DFT results

Crystal & Symmetry & Method & Result \\
\hline
CsTi$_2$W$_5$Bi & P4/nmm, tetragonal & r2SCAN+rVV10 & unit cell volume 396.0 Å³; number of atoms in the cell 18 \\
La$_2$ScInO$_6$ & P4/mmm, tetragonal & PBEsol & unit cell volume 135.5 Å³; number of formula units Z 1 \\
In3AlSb2As2 & C2 & vdW-DF3-opt1 & unit cell volume 476.2 Å³; number of formula units Z 2; volume per atom 29.76 Å³ \\
CrB-type YGe & - & SevenNet-l3i5 (machine-learned potential) & unit cell volume (Z = 4) 183.9 Å³ \\